1. MnFeSi₈ (No. 65): PBEsol+DMFT linear specific heat coefficient γ 20.54 mJ/(mol K²)
2. Y₄ScIn (No. 11): r2SCAN distance to the convex hull 118 meV atom⁻¹, atomization energy per atom 3.95 eV/atom, D(EF) 0.82 per eV per atom, γ_band 11.64 mJ/(mol K²), mass density 4.78 g/cm3